CsMg3ZnAs3 [#25]
functional: r²SCAN+rVV10
E above hull: 6 meV atom⁻¹
cohesive energy: 2.86 eV/atom
mass density: 4.04 g/cc

ordered Ba0.125Sr0.875TiO3 [#221]
functional: r2SCAN
E above hull: 3 meV atom⁻¹
cohesive energy: 6.45 eV/atom
mass density: 5.24 g/cc

MgFeO(BO3) [Pnma]
functional: r²SCAN+U
E above hull: 8 meV atom⁻¹
mass density: 3.81 g/cc

K2USn2S6 [C2/m]
functional: r²SCAN+rVV10
E above hull: 70 meV atom⁻¹
cohesive energy: 4.15 eV/atom
mass density: 3.99 g/cc
DFT+SOC formation energy: -1.140 eV/atom

SrCa2MgF8 [#10]
functional: r2SCAN
E above hull: 81 meV atom⁻¹
cohesive energy: 5.29 eV/atom
mass density: 3.58 g/cc

inverse spinel NiIn2S4 [#74]
functional: r2SCAN
E above hull: 0.0 meV atom⁻¹
cohesive energy: 3.73 eV/atom
mass density: 4.72 g/cc
expt.: NiIn2S4 (spinel, Fd-3m): density 4.794 g/cm³ (X-ray density)

Ca2ZnHfS5 [#36]
functional: r2SCAN
E above hull: 62 meV atom⁻¹
cohesive energy: 4.83 eV/atom
mass density: 4.18 g/cc
DFT+SOC formation energy: -1.855 eV/atom

Fr2PBr5 [#107]
functional: r²SCAN+rVV10
E above hull: 40 meV atom⁻¹
mass density: 4.67 g/cc
DFT+SOC formation energy: -1.182 eV/atom

Rb2PaCl4F2 [#12]
functional: r²SCAN+rVV10
E above hull: 18 meV atom⁻¹
cohesive energy: 4.56 eV/atom
mass density: 4.03 g/cc
DFT+SOC formation energy: -2.832 eV/atom

Sr3In2O5Br2 [#139]
functional: r²SCAN+rVV10
E above hull: 49 meV atom⁻¹
cohesive energy: 4.79 eV/atom
mass density: 5.58 g/cc

C12H12Cl2N2O3 [P-1]
functional: r²SCAN+rVV10
E above hull: 325 meV atom⁻¹
cohesive energy: 4.78 eV/atom
mass density: 1.61 g/cc

ZnWF6 [#148]
functional: r²SCAN+U
E above hull: 0.0 meV atom⁻¹
mass density: 5.71 g/cc

Rb2Sn2O3 [#166]
functional: r2SCAN
E above hull: 0.0 meV atom⁻¹
cohesive energy: 3.93 eV/atom
mass density: 4.65 g/cc
DFT+SOC formation energy: -1.565 eV/atom

Ba4Fe2S4I5 [I4/m]
functional: r²SCAN+rVV10
E above hull: 0.0 meV atom⁻¹
cohesive energy: 4.34 eV/atom
mass density: 4.86 g/cc
DFT+SOC formation energy: -1.772 eV/atom

C26H20B2Cl2N4O4 [#2]
functional: r²SCAN+rVV10
E above hull: 270 meV atom⁻¹
cohesive energy: 5.29 eV/atom
mass density: 1.54 g/cc

SrCdF4 [#88]
functional: r2SCAN
E above hull: 22 meV atom⁻¹
cohesive energy: 4.41 eV/atom
mass density: 5.25 g/cc

C15H14N2 [#43]
functional: r²SCAN+rVV10
E above hull: 178 meV atom⁻¹
cohesive energy: 5.09 eV/atom
mass density: 1.35 g/cc

Cs3YBi2S6 [C2/m]
functional: r²SCAN+rVV10
E above hull: 0.0 meV atom⁻¹
cohesive energy: 3.87 eV/atom
mass density: 5.13 g/cc
DFT+SOC formation energy: -1.293 eV/atom

V2WSe4S2 [#156]
functional: r²SCAN+rVV10
E above hull: 29 meV atom⁻¹
cohesive energy: 4.76 eV/atom
mass density: 6.08 g/cc
DFT+SOC formation energy: -0.839 eV/atom

Fr2KNbTe4 [#121]
functional: r²SCAN+rVV10
E above hull: 5 meV atom⁻¹
mass density: 4.99 g/cc
DFT+SOC formation energy: -0.937 eV/atom

ordered ZnTe0.5Se0.5 [#160]
functional: r²SCAN+rVV10
E above hull: 31 meV atom⁻¹
cohesive energy: 2.79 eV/atom
mass density: 5.55 g/cc
DFT+SOC formation energy: -0.645 eV/atom

Ac3TaO7 [#63]
functional: r2SCAN
E above hull: 0.0 meV atom⁻¹
cohesive energy: 7.09 eV/atom
mass density: 9.05 g/cc
DFT+SOC formation energy: -3.594 eV/atom

Cs3AgF6 [#139]
functional: r2SCAN
E above hull: 23 meV atom⁻¹
cohesive energy: 3.32 eV/atom
mass density: 4.68 g/cc

MnTh2N4 [#139]
functional: r2SCAN
E above hull: 0.0 meV atom⁻¹
cohesive energy: 6.39 eV/atom
mass density: 10.53 g/cc
DFT+SOC formation energy: -1.497 eV/atom